Simulation summary

Formula; Space group; Functional; Result
half-Heusler CoGeNb; -; OFR2; volume of the unit cell (12 atoms) 180.0 Å³
CaScGe; I4/mmm; r2SCAN; "volume of the unit cell 296.2 Å³; number of atoms in the cell 12; volume per atom 24.68 Å³"
rhombohedral Ge3NiPt2; R3m; PET-OMat-S (machine-learned potential); "volume of the unit cell (hexagonal axes) 314.5 Å³; number of formula units Z 3"
MoN2; P63/mmc; PET-OMat-S+D3(BJ) (machine-learned potential); volume of the unit cell (Z = 2) 56.39 Å³
tetragonal Nb4W5; I4/mmm; r2SCAN; volume of the unit cell (Z = 2) 300.2 Å³
rhombohedral CrMn2Te6Ti; R3; r2SCAN+rVV10; "volume of the unit cell (hexagonal axes) 779.4 Å³; number of atoms in the cell 30"
orthorhombic Cl4FeNa2; Pbam; r2SCAN+U+rVV10; "volume of the unit cell 301.0 Å³; number of formula units Z 2; volume per atom 21.50 Å³"
Ba2Mn2GeSb3; Imm2; r2SCAN; volume of the unit cell (16 atoms) 488.2 Å³
trigonal C2Ge2NbSi3; P3m1; LDA; "volume of the unit cell 116.1 Å³; number of formula units Z 1"
tetragonal Ag2AlSnTe4; I-4; r2SCAN+rVV10; "volume of the unit cell 526.2 Å³; number of atoms in the cell 16"
hexagonal ZrC (zirconium monocarbide); P63/mmc; PET-MAD-S 1.6 (machine-learned potential); volume of the unit cell (4 atoms) 52.30 Å³
rhombohedral Al3MnSc2; R-3m; r2SCAN; volume of the unit cell (hexagonal axes, Z = 3) 319.0 Å³